DFT results

La6P5S (C2/m)
functional: r²SCAN+rVV10
theoretical energy gap: 0.0 eV

ScRu6P4(0001) surface (P-6m2), ScRu3P termination above Ru3P3
functional: DFT (r2SCAN)
work function Φ: 4.3 eV

MoCoIr2 (Amm2)
functional: DFT (r2SCAN)
electronic density of states N(EF) with SO coupling: 0.58 per eV per atom

In0.25Al0.75As0.6875Sb0.3125/In0.5Ga0.5As interface, pseudomorphic on InP(001)
functional: HSE06 with spin–orbit coupling
band offset CBM(second layer) − CBM(first layer): -0.900 eV
band offset VBM(first layer) − VBM(second layer): -0.018 eV
theoretical band gap Eg of the first layer: 1.570 eV
theoretical band gap Eg of the second layer: 0.652 eV

Al2B (P-3m1), spin-orbit: if heavy
functional: isotropic Eliashberg theory in r²SCAN
superconducting critical temperature Tc (isotropic Migdal–Eliashberg, r2SCAN, with any spin–orbit coupling correction): 1.5 K

cubic SrZrO3 (100) covered by tetragonal RuO2 (100)
functional: r²SCAN+rVV10
minimum interfacial distance: 2.01 Å
interface dipole potential: 1.62 eV

HfFe4Ag (F-43m)
functional: DFT (r2SCAN)
electronic density of states N(EF) with SO coupling: 0.36 per eV per atom

amorphous Ni61Zr27B12
functional: DFT (r2SCAN)
remark: a learned potential made the glass
dens.: 7.862 g/cm^3
formation energy: -0.344 eV atom⁻¹

LaMnInSe3 (Pnma)
functional: r²SCAN+rVV10
Bader partial charge averaged over La sites: 1.84 e
Bader partial charge averaged over Mn sites: 1.05 e
Bader partial charge averaged over In sites: 0.62 e
Bader partial charge averaged over Se sites: -1.17 e

Sc5Se4S (Immm)
functional: DFT (r2SCAN)
formation enthalpy: -1.9 eV atom⁻¹

ZrS2 (P63mc), N_S defect, 2a site at x = 0, y = 0, z = 0.12, growth conditions giving the lowest defect formation energy
functional: r²SCAN+rVV10 with HSE06 band edges
remark: further charges may be stable
energy of defect formation with the Fermi level at the gap centre: 1.26 eV

amorphous 38.4B2O3-29CaO-26.1SiO2-6.5Al2O3 (mol%)
functional: r²SCAN+rVV10
remark: a learned potential made the glass
speed of sound (longitudinal): 5.59 km s⁻¹
S-wave velocity: 3.03 km s⁻¹

Bi2MgHfO6 (R3), electrons
functional: r²SCAN with spin–orbit coupling
300 K Seebeck coefficient when doped to 1e+18 carriers per cubic centimeter: -552 μV/K
300 K Seebeck coefficient when doped to 1e+19 carriers per cubic centimeter: -356 μV/K
300 K Seebeck coefficient when doped to 1e+20 carriers per cubic centimeter: -172 μV/K
300 K Seebeck coefficient when doped to 1e+21 carriers per cubic centimeter: -49 μV/K

beta-Ca3Al2N4(100) surface, half a layer of Ca termination above CaN, from the bulk band edges
functional: hybrid DFT (HSE06)
surface ionization potential: 2.5 eV

Co3Ni (Pmmn)
functional: DFT (r2SCAN)
Re(ε) at 633 nm: -9.7
absorptive part ε2 of the complex permittivity for 633 nm light: 39

Y3Sc (P-6m2)
functional: DFT (r2SCAN)
Y 4d orbital occupancy per atom: 2.1
occupied Y 4d band center relative to the Fermi level: -1.02 eV
Sc 3d orbital occupancy per atom: 1.7
occupied Sc 3d band center relative to the Fermi level: -0.81 eV